Within r2SCAN meta-GGA, Cu4Nd3Sn4 (Immm, orthorhombic) is found to have a shear modulus G of 53.7 GPa, a Young's modulus of 133 GPa, a Poisson's ratio ν of 0.24, a density of 8.05 g/cm3, a bulk modulus of 83.4 GPa and an elastic anisotropy index Aᵁ of 0.13.